DFT results

1. Y3Ag5 (space group P-62m): r²SCAN convex hull distance ΔE_hull 70 meV per atom, atomization energy per atom 3.59 eV/atom, density of states at the Fermi energy 0.58 per eV per atom, bare electronic specific heat coefficient γ 10.96 mJ/(mol K²), calculated density 7.33 g/cm3
2. TiTaMnCo (space group P4mm): r²SCAN convex hull distance ΔE_hull 45 meV per atom, atomization energy per atom 5.37 eV/atom, density of states at the Fermi energy 0.60 per eV per atom, bare electronic specific heat coefficient γ 5.68 mJ/(mol K²), calculated density 10.38 g/cm3, formation energy E_f calculated with spin–orbit coupling (SOC) -0.231 eV/atom
3. Y6SnS4 (space group Cmcm): r²SCAN convex hull distance ΔE_hull 11 meV per atom, atomization energy per atom 5.47 eV/atom, density of states at the Fermi energy 0.41 per eV per atom, bare electronic specific heat coefficient γ 10.6 mJ/(mol K²), calculated density 5.00 g/cm3, formation energy E_f calculated with spin–orbit coupling (SOC) -1.853 eV/atom
4. Sc3TiNb3N8 (space group R-3m): r²SCAN convex hull distance ΔE_hull 80 meV per atom, atomization energy per atom 6.64 eV/atom, density of states at the Fermi energy 0.23 per eV per atom, bare electronic specific heat coefficient γ 8.2 mJ/(mol K²), calculated density 5.65 g/cm3
5. YFeSn3 (space group Cmmm): r²SCAN convex hull distance ΔE_hull 169 meV per atom, atomization energy per atom 3.93 eV/atom, density of states at the Fermi energy 0.45 per eV per atom, bare electronic specific heat coefficient γ 5.35 mJ/(mol K²), calculated density 6.90 g/cm3, formation energy E_f calculated with spin–orbit coupling (SOC) -0.215 eV/atom
6. Rh7Pt4Ga (space group P-1): r²SCAN convex hull distance ΔE_hull 26 meV per atom, atomization energy per atom 5.45 eV/atom, density of states at the Fermi energy 1.22 per eV per atom, bare electronic specific heat coefficient γ 34.6 mJ/(mol K²), calculated density 15.25 g/cm3, formation energy E_f calculated with spin–orbit coupling (SOC) -0.143 eV/atom
7. Hf6FeAl2 (space group P-62m): r²SCAN convex hull distance ΔE_hull 13 meV per atom, atomization energy per atom 5.82 eV/atom, density of states at the Fermi energy 0.88 per eV per atom, bare electronic specific heat coefficient γ 18.81 mJ/(mol K²), calculated density 11.18 g/cm3, formation energy E_f calculated with spin–orbit coupling (SOC) -0.268 eV/atom
8. Zr3GaP (space group Cmcm): r²SCAN convex hull distance ΔE_hull 81 meV per atom, atomization energy per atom 5.59 eV/atom, density of states at the Fermi energy 0.51 per eV per atom, bare electronic specific heat coefficient γ 6.05 mJ/(mol K²), calculated density 6.16 g/cm3
9. Cs2KInCl5 (space group Cmc21): r2SCAN+rVV10 convex hull distance ΔE_hull 98 meV per atom, atomization energy per atom 3.25 eV/atom, density of states at the Fermi energy 0.07 per eV per atom, bare electronic specific heat coefficient γ 1.53 mJ/(mol K²), calculated density 3.36 g/cm3
10. La3Pt4Au2 (space group C2/m): r²SCAN convex hull distance ΔE_hull 59 meV per atom, atomization energy per atom 5.62 eV/atom, density of states at the Fermi energy 0.44 per eV per atom, bare electronic specific heat coefficient γ 9.36 mJ/(mol K²), calculated density 12.67 g/cm3, formation energy E_f calculated with spin–orbit coupling (SOC) -0.993 eV/atom
11. Ca3Au2Zn2P4 (space group P-3m1): r²SCAN convex hull distance ΔE_hull 21 meV per atom, atomization energy per atom 3.61 eV/atom, density of states at the Fermi energy 0.07 per eV per atom, bare electronic specific heat coefficient γ 1.6 mJ/(mol K²), calculated density 5.74 g/cm3, formation energy E_f calculated with spin–orbit coupling (SOC) -0.927 eV/atom
12. Co2PdTe3 (space group P21/m): r2SCAN+rVV10 convex hull distance ΔE_hull 133 meV per atom, atomization energy per atom 3.75 eV/atom, density of states at the Fermi energy 0.52 per eV per atom, bare electronic specific heat coefficient γ 7.32 mJ/(mol K²), calculated density 7.48 g/cm3, formation energy E_f calculated with spin–orbit coupling (SOC) -0.086 eV/atom
13. Rh2GaAl (space group P4/mmm): r²SCAN convex hull distance ΔE_hull 0.0 meV per atom, atomization energy per atom 5.28 eV/atom, density of states at the Fermi energy 0.27 per eV per atom, bare electronic specific heat coefficient γ 2.56 mJ/(mol K²), calculated density 9.41 g/cm3
14. Ni3VTe2S2 (space group Cmm2): r²SCAN convex hull distance ΔE_hull 86 meV per atom, atomization energy per atom 4.12 eV/atom, density of states at the Fermi energy 0.68 per eV per atom, bare electronic specific heat coefficient γ 12.88 mJ/(mol K²), calculated density 5.58 g/cm3, formation energy E_f calculated with spin–orbit coupling (SOC) -0.478 eV/atom
15. CaMg2Cu2Si2 (space group R-3m): r²SCAN convex hull distance ΔE_hull 31 meV per atom, atomization energy per atom 3.57 eV/atom, density of states at the Fermi energy 0.21 per eV per atom, bare electronic specific heat coefficient γ 3.43 mJ/(mol K²), calculated density 3.60 g/cm3
16. Sc4Pt (space group I4/m): r²SCAN convex hull distance ΔE_hull 77 meV per atom, atomization energy per atom 4.91 eV/atom, density of states at the Fermi energy 0.53 per eV per atom, bare electronic specific heat coefficient γ 6.20 mJ/(mol K²), calculated density 5.68 g/cm3, formation energy E_f calculated with spin–orbit coupling (SOC) -0.545 eV/atom
17. PtAu3 (space group C2/m): r²SCAN convex hull distance ΔE_hull 22 meV per atom, atomization energy per atom 3.96 eV/atom, density of states at the Fermi energy 0.37 per eV per atom, bare electronic specific heat coefficient γ 3.48 mJ/(mol K²), calculated density 19.31 g/cm3, formation energy E_f calculated with spin–orbit coupling (SOC) 0.020 eV/atom
18. Cu5Au4Ga (space group P-1): r²SCAN convex hull distance ΔE_hull 21 meV per atom, atomization energy per atom 3.66 eV/atom, density of states at the Fermi energy 0.29 per eV per atom, bare electronic specific heat coefficient γ 6.8 mJ/(mol K²), calculated density 13.63 g/cm3, formation energy E_f calculated with spin–orbit coupling (SOC) -0.073 eV/atom
19. Sn5SbSe7 (space group Cmcm): r2SCAN+rVV10 convex hull distance ΔE_hull 62 meV per atom, atomization energy per atom 3.38 eV/atom, density of states at the Fermi energy 0.36 per eV per atom, bare electronic specific heat coefficient γ 11.2 mJ/(mol K²), calculated density 6.09 g/cm3, formation energy E_f calculated with spin–orbit coupling (SOC) -0.367 eV/atom
20. Sr3MgIn2 (space group P4/mmm): r²SCAN convex hull distance ΔE_hull 46 meV per atom, atomization energy per atom 2.37 eV/atom, density of states at the Fermi energy 0.63 per eV per atom, bare electronic specific heat coefficient γ 8.94 mJ/(mol K²), calculated density 4.15 g/cm3
21. Mn3Al (space group I4/mmm): r²SCAN convex hull distance ΔE_hull 0.0 meV per atom, atomization energy per atom 3.51 eV/atom, density of states at the Fermi energy 0.54 per eV per atom, bare electronic specific heat coefficient γ 5.12 mJ/(mol K²), calculated density 5.94 g/cm3
22. SrAgTe2Se4 (space group I-42m): r2SCAN+rVV10 convex hull distance ΔE_hull 87 meV per atom, atomization energy per atom 3.18 eV/atom, density of states at the Fermi energy 0.28 per eV per atom, bare electronic specific heat coefficient γ 5.36 mJ/(mol K²), calculated density 5.95 g/cm3, formation energy E_f calculated with spin–orbit coupling (SOC) -0.561 eV/atom
23. Sc2Pd3Ag3 (space group P63/mmc): r²SCAN convex hull distance ΔE_hull 57 meV per atom, atomization energy per atom 4.15 eV/atom, density of states at the Fermi energy 0.47 per eV per atom, bare electronic specific heat coefficient γ 8.88 mJ/(mol K²), calculated density 9.10 g/cm3
24. CaEu2Cu2O6 (space group C2/c): r2SCAN+U convex hull distance ΔE_hull 36 meV per atom, density of states at the Fermi energy 0.18 per eV per atom, bare electronic specific heat coefficient γ 4.7 mJ/(mol K²), calculated density 6.85 g/cm3
25. BaAuAl2 (space group R3m): r²SCAN convex hull distance ΔE_hull 67 meV per atom, atomization energy per atom 3.67 eV/atom, density of states at the Fermi energy 0.59 per eV per atom, bare electronic specific heat coefficient γ 5.56 mJ/(mol K²), calculated density 6.06 g/cm3, formation energy E_f calculated with spin–orbit coupling (SOC) -0.528 eV/atom
26. Sc2Co5SnB2 (space group P4/mbm): r²SCAN convex hull distance ΔE_hull 12 meV per atom, atomization energy per atom 5.15 eV/atom, density of states at the Fermi energy 0.27 per eV per atom, bare electronic specific heat coefficient γ 6.3 mJ/(mol K²), calculated density 7.40 g/cm3, formation energy E_f calculated with spin–orbit coupling (SOC) -0.414 eV/atom
27. MnFe2Se4 (space group C2/m): r²SCAN convex hull distance ΔE_hull 81 meV per atom, atomization energy per atom 3.72 eV/atom, density of states at the Fermi energy 0.11 per eV per atom, bare electronic specific heat coefficient γ 1.75 mJ/(mol K²), calculated density 5.36 g/cm3
28. BaAg3Al (space group Cmcm): r²SCAN convex hull distance ΔE_hull 78 meV per atom, atomization energy per atom 3.04 eV/atom, density of states at the Fermi energy 0.39 per eV per atom, bare electronic specific heat coefficient γ 4.60 mJ/(mol K²), calculated density 7.03 g/cm3
29. TaPd6Ga (space group P4/mmm): r²SCAN convex hull distance ΔE_hull 0.0 meV per atom, atomization energy per atom 4.95 eV/atom, density of states at the Fermi energy 0.14 per eV per atom, bare electronic specific heat coefficient γ 2.56 mJ/(mol K²), calculated density 12.36 g/cm3, formation energy E_f calculated with spin–orbit coupling (SOC) -0.521 eV/atom
30. Rb2GaTe3O12 (space group R-3m): r²SCAN convex hull distance ΔE_hull 11 meV per atom, atomization energy per atom 3.86 eV/atom, density of states at the Fermi energy 0.33 per eV per atom, bare electronic specific heat coefficient γ 13.9 mJ/(mol K²), calculated density 5.25 g/cm3, formation energy E_f calculated with spin–orbit coupling (SOC) -1.333 eV/atom
31. HfCuAg (space group P4/nmm): r²SCAN convex hull distance ΔE_hull 101 meV per atom, atomization energy per atom 4.40 eV/atom, density of states at the Fermi energy 0.33 per eV per atom, bare electronic specific heat coefficient γ 2.37 mJ/(mol K²), calculated density 11.6 g/cm3, formation energy E_f calculated with spin–orbit coupling (SOC) -0.031 eV/atom
32. Ta2W3Mo (space group Cmmm): r²SCAN convex hull distance ΔE_hull 40 meV per atom, atomization energy per atom 7.68 eV/atom, density of states at the Fermi energy 0.41 per eV per atom, bare electronic specific heat coefficient γ 5.76 mJ/(mol K²), calculated density 17.01 g/cm3, formation energy E_f calculated with spin–orbit coupling (SOC) -0.099 eV/atom